{"formula": "(NS2)7(NTeS)(AsF6)8", "sg": "Cm", "xc": "rev-vdW-DF2", "mean atomic volume [Å³ per atom]": 16.2}
{"formula": "ZrNi5", "sg": "Cmmm", "case": "-0.8% uniaxial strain along [010]", "xc": "r2SCAN", "lowest optical phonon frequency at Γ (imaginary shown as negative) [cm-1]": 132.6}
{"formula": "calcium metagermanate (CaGeO3)", "sg": "C2/c", "case": "positive charge carriers (holes)", "xc": "HSE06 + SOC", "300 K Seebeck coefficient when doped to 1e+18 carriers per cubic centimeter [μV K⁻¹]": 663, "300 K Seebeck coefficient when doped to 1e+19 carriers per cubic centimeter [μV K⁻¹]": 466, "300 K Seebeck coefficient when doped to 1e+20 carriers per cubic centimeter [μV K⁻¹]": 274, "300 K Seebeck coefficient when doped to 1e+21 carriers per cubic centimeter [μV K⁻¹]": 117}
{"formula": "Bi2SnSe4", "sg": "R-3m", "xc": "HSE06 + SOC", "intrinsic S at 300 K [μV K⁻¹]": -63, "intrinsic S at 600 K [μV K⁻¹]": 9, "intrinsic S at 900 K [μV K⁻¹]": 28}
{"formula": "Mg2PtIn", "sg": "P63/mmc", "xc": "r2SCAN", "bare intraband plasma frequency ħω_p [eV]": 5.59, "smallest principal Drude plasma energy ħω_p [eV]": 4.09, "lowest-energy plasmon [eV]": 13.34, "fraction of incident sunlight absorbed by an opaque specimen [%]": 39, "T_lum (film thickness 10 nm) [%]": 25, "hyperbolic bandwidth [eV]": 0.13}
{"formula": "Mg3HfAu4", "sg": "P4/mmm", "xc": "PET-OMAD-S (machine-learned potential)", "lowest optical phonon frequency at Γ (imaginary shown as negative) [cm-1]": 45.55}
{"formula": "ordered Na0.5Li1.5PaTe3", "sg": "C2/m", "xc": "r²SCAN+rVV10", "absolute value of the spin moment μ_S at the Pa site (SOC included) [Bohr magnetons]": 0.94}
{"formula": "NH4F·NH3", "sg": "Pca21", "xc": "r²SCAN+rVV10", "electron effective mass m_e* along the b direction [m_e]": 0.56, "m_e* along a [m_e]": 0.56, "effective mass of electrons along the crystallographic c axis [m_e]": 0.57}
{"formula": "ordered Cd0.25Zn0.75Se0.5Te0.5", "sg": "Cm", "xc": "r2SCAN", "remark": "without LO-TO splitting", "highest-frequency Γ mode without LO–TO splitting [cm-1]": 206}
{"formula": "La6Pt3Te", "sg": "P21/m", "xc": "r2SCAN", "N(E_F) including spin-orbit coupling [per eV per atom]": 0.89}
{"formula": "Ni2Si on SiGe(001)", "xc": "r²SCAN with HSE06 band edges", "n-type barrier height [eV]": 0.745, "p-type barrier height [eV]": 0.289}
{"formula": "KNaCuBr4", "sg": "P-1", "xc": "r²SCAN+rVV10", "ΔH_f [eV per atom]": -1.21}
{"formula": "Mn2Rh3Ir2", "sg": "C2/m", "xc": "r2SCAN", "(ρλ)_max (worst transport axis) [×10⁻¹⁶ Ω m²]": 19.2}
{"formula": "CdIn2SnAs4", "sg": "I-42m", "case": "positive charge carriers (holes)", "xc": "r²SCAN + SOC", "remark": "The undoped crystal's own electrons and holes change the coefficient by 10 μV/K or more up to 10¹⁹ per cm³ at 300 K, up to 10¹⁹ at 600 K and up to 10²⁰ at 900 K, and the second set's often at heavier doping and lower temperature too. Those values, of which some even have their sign reversed, hang on the gap, and on giving electrons and holes the same relaxation time. r2SCAN usually makes a gap too narrow. HSE06 gives these bands a gap of 0.30 eV", "peak thermoelectric power factor per relaxation time at 300 K for a thermopower magnitude of 100 μV/K or more [×10¹⁰ W/(m K² s)]": 5.7, "peak thermoelectric power factor per relaxation time at 600 K for a thermopower magnitude of 100 μV/K or more [×10¹⁰ W/(m K² s)]": 28}
{"formula": "Zn2GaV3O8", "sg": "R-3", "case": "at 600 K", "xc": "r²SCAN+U", "heat-carrier mean free path (median) [nm]": 72, "median phonon group velocity (heat-carrying modes) [km s⁻¹]": 3.7, "median τ of heat-carrying phonons [ps]": 16}
{"formula": "Ag4Au4Al", "sg": "I4/mmm", "xc": "r2SCAN", "plasma frequency ω_p [eV]": 7.21, "√⟨v_F²⟩ [×10⁵ m/s]": 11.1, "ρ_0λ product [×10⁻¹⁶ Ω m²]": 11.1, "minimum plasma frequency [eV]": 6.79, "maximum plasma frequency [eV]": 7.41, "resistivity–mean free path product along the best axis [×10⁻¹⁶ Ω m²]": 10.7}
{"formula": "Ca2Y3TiO8", "sg": "Cm", "case": "lattice parameters set to Ca2Y3LuO8 values", "xc": "r2SCAN", "density of electronic states g(E) within roughly 0.4 eV on either side of the Fermi level [states/eV per atom]": 0.129}
{"formula": "BaW4N6", "sg": "Pmm2", "xc": "r2SCAN", "volumetric mass density [g/cm^3]": 11.49, "energy relative to the most stable decomposition products [meV per atom]": -69, "cohesive energy [eV per atom]": 6.44, "density of states at the Fermi level [per eV per atom]": 0.13}
{"formula": "NiSbTe", "sg": "Pmn21", "xc": "r2SCAN", "elastic constant C44 [GPa]": 49.6, "elastic constant C55 [GPa]": 35.0, "elastic constant C66 [GPa]": 35.7}
{"formula": "film of Sb2S3(100) (Pnma) on CoF2(100) (P42/mnm)", "xc": "r²SCAN+rVV10", "W_sep [J m⁻²]": 0.363, "shortest interatomic distance across the interface [Å]": 2.41, "interfacial dipole [eV]": -1.25}
{"formula": "BaRh3B2", "sg": "P6/mmm", "case": "+2% biaxial strain parallel to (0001)", "xc": "HSE06", "remark": "without LO-TO splitting", "highest-frequency Γ mode without LO–TO splitting [cm-1]": 548}
{"formula": "Ba4SrMg", "sg": "P4/mmm", "xc": "r2SCAN", "μ_0M_s [T]": 0.011, "spin polarization at E_F [%]": -24}
{"formula": "Ru2SbAs3", "sg": "Pm", "xc": "r²SCAN + SOC", "remark": "The undoped crystal's own electrons and holes change the coefficient by 10 μV/K or more up to 10¹⁹ per cm³ at 600 K and up to 10²⁰ at 900 K, and the second set's often at heavier doping and lower temperature too. Those values hang on the gap, and on giving electrons and holes the same relaxation time. r2SCAN usually makes a gap too narrow. HSE06 gives these bands a gap of 0.64 eV", "σ/τ (undoped, best-conducting axis, 300 K) [×10¹⁸ per Ω m s]": 0.0094, "σ/τ (undoped, best-conducting axis, 600 K) [×10¹⁸ per Ω m s]": 0.60, "σ/τ (undoped, best-conducting axis, 900 K) [×10¹⁸ per Ω m s]": 2.9, "undoped σ/τ along the second-best conducting axis at 300 K [×10¹⁸ per Ω m s]": 0.0065, "undoped σ/τ along the second-best conducting axis at 600 K [×10¹⁸ per Ω m s]": 0.45, "undoped σ/τ along the second-best conducting axis at 900 K [×10¹⁸ per Ω m s]": 2.5}
{"formula": "Ca2V2O7(001) (P-1) on top of MoSe2(0001) (P63/mmc)", "xc": "r²SCAN+rVV10 with HSE06 band edges", "valence band step from MoSe2 to Ca2V2O7 [eV]": -2.29, "conduction band step from MoSe2 to Ca2V2O7 [eV]": 0.81}
{"formula": "ZrCo4Sn", "sg": "F-43m", "xc": "r2SCAN", "mean atomic volume [Å³ per atom]": 13.9}
{"formula": "In3SbS4", "sg": "P21/m", "xc": "r2SCAN", "computed VBM–CBM gap [eV]": 1.49}
{"formula": "Bi2NiO6", "sg": "P42/mnm", "xc": "r²SCAN+U", "ΔE_hull [meV per atom]": 13, "volumetric mass density [g/cm^3]": 8.38, "E_form (SOC) [eV per atom]": -0.959}
{"formula": "β-gallium(III) oxide", "sg": "C2/m", "case": "N_O-Be_Ga associate", "xc": "r2SCAN", "remark": "Be_Ga–N_O(+4) has rearranged away from the named sites; Be_Ga–N_O(+4) may not be converged; the host may rearrange around Be_Ga–N_O(+3); the host may rearrange around Be_Ga–N_O(+4)", "(4+/3+) transition level above the valence band [eV]": 0.34}
{"formula": "potassium pentavanadate (K3V5O14)", "sg": "P31m", "xc": "r2SCAN", "remark": "signs depend on the cell's orientation", "e11 component of the piezoelectric stress tensor [C/m²]": 0.11, "e15 component of the piezoelectric stress tensor [C/m²]": 0.60, "e31 component of the piezoelectric stress tensor [C/m²]": 0.17, "e33 component of the piezoelectric stress tensor [C/m²]": 0.44}
{"formula": "MnInTiS3", "sg": "Cmcm", "xc": "r2SCAN", "number of electrons in occupied 3d states per Mn atom": 5.4, "band center ε_3d − E_F of occupied Mn states [eV]": -3.42, "number of electrons in occupied 5s states per In atom": 1.6, "band center ε_5s − E_F of occupied In states [eV]": -4.30, "number of electrons in occupied 5p states per In atom": 1.3, "number of electrons in occupied 3d states per Ti atom": 2.7}
{"formula": "Na3Tl3SnO8", "sg": "R-3m", "xc": "r2SCAN", "average Bader charge of Na [e]": 0.88, "average Bader charge of Tl [e]": 1.54, "average Bader charge of Sn [e]": 2.46, "average Bader charge of O [e]": -1.21}
{"formula": "CrVSe4", "sg": "P-6m2", "xc": "r²SCAN+rVV10 shifted to the HSE06 gap", "computed offset of the absorption onset above the band gap [eV]": 0.36, "direct absorption onset at α = 10 μm⁻¹ [eV]": 0.66, "α_direct at λ = 589 nm [per μm]": 30, "η_max of an ideal 0.5 μm thick solar cell (direct transitions only) [%]": 1.9}